Simulation summary

Crystal; Space group; Theory; Result
MgZn2P2 (magnesium zinc phosphide); #164; r2SCAN; magnetic moment 0.00 μB per formula unit
MnCdZn2; I4/mmm; LDA; total magnetic moment per formula unit 0.00 μB